{"compound": "Cs₄IrS₃O", "space_group": "P1, triclinic", "method": "HSE06", "remark": "not the ground state; doubtful: it includes the strain energy of another functional's geometry", "energy of mixing from Cs4IrO4 and Cs4IrS4 in the C2/m structure [meV/atom]": 14.43}